| Crystal | Space group | Functional | Remark | Highest zone-center phonon [cm⁻¹] |
|---|---|---|---|---|
| HfZr2Pt3In3 | Amm2 | r2SCAN meta-GGA | without LO-TO splitting | 206 |